Computed values

r2SCAN+rVV10 run on monolayer CaFI stacked on monolayer GaSe finished: binding energy per unit area = 10.4 meV/Å², interlayer spacing = 3.73 Å, interface dipole barrier = -0.0515 eV
r2SCAN+rVV10 run on GaSe on PtO2 finished: binding energy per unit area = 14.97 meV/Å², interlayer spacing = 3.056 Å, interface dipole barrier = -0.158 eV
r2SCAN+rVV10 run on monolayer HfSe2 stacked on monolayer phosphorene finished: binding energy per unit area = 16.5 meV/Å², interlayer spacing = 3.45 Å, interface dipole barrier = 0.0203 eV
r2SCAN+rVV10 run on In2Se3-oct on TiNBr finished: binding energy per unit area = 11.20 meV/Å², interlayer spacing = 3.485 Å, interface dipole barrier = 0.037 eV
r2SCAN+rVV10 run on WTeSe on PtSTe finished: binding energy per unit area = 16.08 meV/Å², interlayer spacing = 3.672 Å, interface dipole barrier = 0.073 eV
r2SCAN+rVV10 run on monolayer SnO stacked on monolayer MoSTe finished: binding energy per unit area = 13.1 meV/Å², interlayer spacing = 4.07 Å, interface dipole barrier = 0.0226 eV
r2SCAN+rVV10 run on monolayer MoS2 stacked on monolayer WS2 finished: binding energy per unit area = 17.86 meV/Å², interlayer spacing = 3.397 Å, interface dipole barrier = 0.022 eV
r2SCAN+rVV10 run on BiOCl on BiOBr finished: binding energy per unit area = 11.1 meV/Å², interlayer spacing = 3.33 Å, interface dipole barrier = -0.120 eV
r2SCAN+rVV10 run on monolayer WTeSe stacked on monolayer WSe2 finished: binding energy per unit area = 17.54 meV/Å², interlayer spacing = 3.54 Å, interface dipole barrier = 0.029 eV